## InP3N4 in Cm
DFT-r2SCAN results
remark: doubtful: it relaxed to a cell whose proportions differ from the given one's by over 8%
unit cell volume (16 atoms): 235.1 Å³

## Ag₄CuCd₇In₄Se₁₅At in P1, no. 1
HSEsol results
unit cell volume (Z = 1): 883.8 Å³

## W2IrRh in Cmmm
optB88-vdW results
unit cell volume: 120.3 Å³
number of atoms in the cell: 8

## CdZn₂SeS₂ in Cc, no. 9
DFT-HSE06 results
unit cell volume: 545.3 Å³
number of atoms in the cell: 24
volume per atom: 22.72 Å³

## WRuIr₂Pt in C2/m, no. 12
DFT-r2SCAN results
unit cell volume (Z = 32): 2317 Å³
volume per atom: 14.48 Å³

## TaFeAs in F-43m
DFT-r2SCAN results
unit cell volume (Z = 4): 181.2 Å³

## SrRu₂GeP in I4mm, no. 107
optB88-vdW results
unit cell volume: 187.1 Å³
number of atoms in the cell: 10
volume per atom: 18.71 Å³

## GeHfN₂O in Cm, no. 8
DFT-r2SCAN results
unit cell volume: 174.6 Å³
number of atoms in the cell: 10

## Cs₂MnCl₆ in Fm3̄m, no. 225
DFT-PBE results
unit cell volume: 1164 Å³
number of formula units Z: 4
volume per atom: 32.32 Å³

## CrNi6Ir in I4/mmm
DFT-r2SCAN results
unit cell volume: 180.6 Å³
number of atoms in the cell: 16
volume per atom: 11.29 Å³

## CaLaY₂Te₄ in P2/m, no. 10
DFT-PBEsol results
unit cell volume (8 atoms): 238.5 Å³

## zinc-blende CdO
revPBE results
unit cell volume: 138.3 Å³
number of formula units Z: 4
volume per atom: 17.29 Å³